DFT results

MnMgGe (P4/nmm); MACE-MPA-0 (machine-learned potential); unit-cell volume (Z = 2): 100.5 Å³; volume per atom: 16.75 Å³
TcRe2O7 (I-4m2); r2SCAN meta-GGA; unit-cell volume (20 atoms): 253.6 Å³